Computed values

## tetragonal Sn1 V7 (I4/mmm)
r2SCAN results
volume of the unit cell: 227.4 Å³
number of atoms in the cell: 16

## tetragonal H1 Nb11 Tc6 (I-4m2)
r2SCAN results
volume of the unit cell (Z = 2): 571.7 Å³

## hexagonal Na₃P
PBEsol results
volume of the unit cell (Z = 2): 184.6 Å³
volume per atom: 23.08 Å³

## Te1 Zn1
bond-order (force field) results
volume of the unit cell: 219.1 Å³
number of formula units Z: 4

## tetragonal HfO₂
revTPSS results
volume of the unit cell: 65.89 Å³
number of formula units Z: 2

## CdSnS2 (Amm2)
rVV10 results
volume of the unit cell (8 atoms): 191.6 Å³
volume per atom: 23.95 Å³

## orthorhombic In1 Mg3 Pb2 Pd2 Ru1 (Amm2)
PET-MAD-S 1.6 (machine-learned potential) results
volume of the unit cell: 347.4 Å³
number of atoms in the cell: 18

## hexagonal In1 Sb1 (P6₃/mmc)
PET-MAD-S 1.6 (machine-learned potential) results
volume of the unit cell (4 atoms): 114.3 Å³

## monoclinic Hg1 Mg1 S4 Se2 Zn4 (Cm)
PET-OMAD-S (machine-learned potential) results
volume of the unit cell (24 atoms): 520.9 Å³

## monoclinic ordered In₀.₇₅Al₀.₂₅As (Pm)
PBEsol results
volume of the unit cell: 213.7 Å³
number of atoms in the cell: 8

## BaYSe2F (P4/mmm)
PBEsol results
volume of the unit cell: 132.0 Å³
number of formula units Z: 1

## tetragonal Au1 Pd3 Si4 Yb2 (P-4m2)
r2SCAN results
volume of the unit cell (Z = 1): 173.3 Å³